PET-OMAD-S (machine-learned potential) predicts that InAl2Sb3 (space group P3m1) has a unit-cell volume of 185.0 Å³ and a number of atoms in the cell of 6. DFT-r2SCAN predicts that NpF3 (space group P63/m) has a unit-cell volume (Z = 2) of 127.8 Å³. DFT-r2SCAN predicts that CoNi3Ag2 (space group P2/m, monoclinic) has a unit-cell volume of 77.69 Å³ and a number of formula units Z of 1. DFT-PBEsol gives KZn2BO3Br2 (space group R32, rhombohedral) a unit-cell volume (hexagonal axes) of 597.1 Å³ and a number of formula units Z of 3.